Simulation summary

* Pt₂PdNi₂Fe₂ (space group C2/m, No. 12): DFT-HSE06 calculated VBM–CBM gap 0.0 eV
* InPd₂Y (100) (space group Fm3̄m, No. 225), top layer 2 Pd, then YIn: DFT-r2SCAN work function Φ 4.5 eV
* CdAg₃ (space group Pm3̄m, No. 221): DFT-PBEsol near-Fermi-level density of states (DOS, window half-width ≈ 0.2 eV) 0.266 states/eV per atom, avg. Fermi velocity v_F 12.79 10⁵ m/s, G_VRH 31.55 GPa, Young's modulus E in the Hill approximation 86.20 GPa, second-order elastic constant C11 128.9 GPa, second-order elastic constant C12 96.65 GPa
* WNa₃O₄Cl (space group P4/nmm, No. 129): B3LYP calculated minimum direct energy gap 6.51 eV